DFT results

a model fitted to full electron-phonon transport (PBEsol, on bands fitted to HSE06's) predicts that AgMg2AlTe4 (I-42m, No. 121) (carriers: electrons) has an optimal orientation-averaged n-type S²σ from a model fitted to full e-ph matrix elements of 6.4 μW/(cm K²).